Calculated properties

Ac2RhBr [R-3m, #166] | r2SCAN+rVV10 | size of the Br NMR quadrupolar coupling CQ 16.3 MHz | frequency of the uppermost Br NQR line 8.14 MHz
Hf3Zr3FeAl2 [P-62m, #189] | r²SCAN | size of the Zr NMR quadrupolar coupling CQ 8.91 MHz | frequency of the uppermost Zr NQR line 2.64 MHz | principal component of the electric field gradient at the iron site 7.90 ×10²¹ V/m² | electric field gradient asymmetry η at the iron nucleus 0.00 | principal component of the electric field gradient at the aluminum site 3.11 ×10²¹ V/m² | electric field gradient asymmetry η at the aluminum nucleus 0.01
SrZrAs2 [R3m, #160] | r2SCAN+rVV10 | size of the Zr NMR quadrupolar coupling CQ 12.3 MHz | frequency of the uppermost Zr NQR line 3.70 MHz
LaAu2In [P6_3/mmc, #194] | r²SCAN | size of the In NMR quadrupolar coupling CQ 217 MHz | frequency of the uppermost In NQR line 36.2 MHz
KNaP3 [Fmmm] | r²SCAN | size of the Na NMR quadrupolar coupling CQ 1.68 MHz | frequency of the uppermost Na NQR line 0.843 MHz
NaPdGaO4 [Imma, #74] | r²SCAN | size of the Ga NMR quadrupolar coupling CQ 23.1 MHz | frequency of the uppermost Ga NQR line 13.2 MHz
CrMnAs2 [Pmma, #51] | r²SCAN | size of the Mn NMR quadrupolar coupling CQ 14.8 MHz | frequency of the uppermost Mn NQR line 4.43 MHz
SrCaCl2F2 [P4/nmm, #129] | r²SCAN | size of the Ca NMR quadrupolar coupling CQ 0.427 MHz | frequency of the uppermost Ca NQR line 0.091 MHz | principal component of the electric field gradient at the fluorine site -1.32 ×10²¹ V/m² | electric field gradient asymmetry η at the fluorine nucleus 0.56
CaLaPdGe2 [C2/m, #12] | r²SCAN | size of the La NMR quadrupolar coupling CQ 19.4 MHz | frequency of the uppermost La NQR line 4.02 MHz | principal component of the electric field gradient at the palladium site 8.76 ×10²¹ V/m² | electric field gradient asymmetry η at the palladium nucleus 0.07 | size of the Pd NMR quadrupolar coupling CQ 140 MHz | frequency of the uppermost Pd NQR line 41.9 MHz
Hf2Co2Ir [P4/mbm, #127] | r²SCAN | size of the Co NMR quadrupolar coupling CQ 32.0 MHz | frequency of the uppermost Co NQR line 6.54 MHz
trigonal Co3B7O13Cl boracite | r2SCAN+U | size of the Cl NMR quadrupolar coupling CQ 4.52 MHz | frequency of the uppermost Cl NQR line 2.26 MHz
BaMg2Zn [Cmcm, #63] | r²SCAN | size of the Mg NMR quadrupolar coupling CQ 4.92 MHz | frequency of the uppermost Mg NQR line 1.43 MHz | principal component of the electric field gradient at the zinc site 3.34 ×10²¹ V/m² | electric field gradient asymmetry η at the zinc nucleus 0.24 | size of the Zn NMR quadrupolar coupling CQ 9.86 MHz | frequency of the uppermost Zn NQR line 2.92 MHz
NaBaYCl6 [P-31c, #163] | r2SCAN+rVV10 | size of the Cl NMR quadrupolar coupling CQ 7.46 MHz | frequency of the uppermost Cl NQR line 3.98 MHz
Bi2MgPdO6 [P2_1/c, #14] | r²SCAN | size of the Mg NMR quadrupolar coupling CQ 3.28 MHz | frequency of the uppermost Mg NQR line 0.869 MHz
Sc5Ge2As [I4/mcm] | r²SCAN | size of the As NMR quadrupolar coupling CQ 14.1 MHz | frequency of the uppermost As NQR line 7.07 MHz
La5Cu4As4O4Cl2 [I4/mmm, #139] | r²SCAN | size of the O NMR quadrupolar coupling CQ 0.258 MHz | frequency of the uppermost O NQR line 0.070 MHz | principal component of the electric field gradient at the chlorine site -0.70 ×10²¹ V/m² | electric field gradient asymmetry η at the chlorine nucleus 0.00 | size of the Cl NMR quadrupolar coupling CQ 1.37 MHz | frequency of the uppermost Cl NQR line 0.687 MHz